Simulation summary

When Ta2W2Al in I4/mmm (on the lattice of Ta2W2Cu) is calculated with r2SCAN+rVV10, the electronic density of states near the Fermi level (within about 0.2 eV) is 0.785 states/eV per atom.

When Y2Ni3Al5 in Cmc2_1, no. 36 is calculated with r²SCAN, the reflectance at 450 nm is 54 %, the reflectance at 550 nm is 52 %, the reflectance at 633 nm is 52 % and the reflectance at 650 nm is 52 %.

We ran r²SCAN on the (001) surface of YFe4Ge2 in P42/mnm (ending in YFe4Ge2 over YFe4Ge2) and found that its displacement of surface yttrium atoms away from the middle of the slab is -0.02 Å, its displacement of surface iron atoms away from the middle of the slab is -0.20 Å and its displacement of surface germanium atoms away from the middle of the slab is 0.16 Å.

We ran HSE on Ag substituting for Pt in PtPd3P in C2/m (1 in 6) and found that its energy of substitution is 0.69 eV.

When ZnMnS2 in P-4m2, no. 115 (temperature: 300, mass of: Mn, mass: 9.0) is calculated with Boltzmann equation in the hybrid HSE06, with Mn's mass set to 9 (remark: without scattering by spins), the ⟨κ_l⟩ (300 K, BTE, HSE06, one element assigned a different mass) is 19.48 W m⁻¹ K⁻¹, the lattice thermal conductivity along the most conductive direction at room temperature from the Boltzmann transport equation (HSE06, atomic mass of one element changed) is 20.73 W m⁻¹ K⁻¹, the phonon thermal conductivity κ_ph in the lowest-κ direction at room temperature, from the Boltzmann equation with the HSE06 hybrid functional and a modified mass for one element is 16.98 W m⁻¹ K⁻¹, the phonon thermal conductivity anisotropy (highest/lowest direction) at room temperature from the Boltzmann equation in HSE06, with mass substitution on one element is 1.22, the directionally averaged lattice thermal conductivity of the isotopically pure crystal at room temperature from the Boltzmann transport equation using HSE06, with an altered atomic mass for one element is 20.78 W m⁻¹ K⁻¹ and the κ_L along a at room temperature (HSE06 BTE, one element's mass changed) is 20.73 W m⁻¹ K⁻¹.

When MgIn2 in C2/m is calculated with r²SCAN, the electronic density of states at the Fermi level N(E_F) is 0.42 per eV per atom.

When Rb2MnZr2Se6 in C2/m, no. 12 is calculated with r2SCAN+rVV10, the spacing between the uppermost valence band and the next one of like spin is 0.04 eV.

When CaSc2O4 in Pnma, no. 62 is calculated with r²SCAN, the slope of the CB edge energy vs. temperature at room temperature in a fixed cell is -0.13 meV/K, the ZPR_c at fixed lattice constants is -205 meV and the CBM renormalization at room temperature without thermal expansion is -219 meV.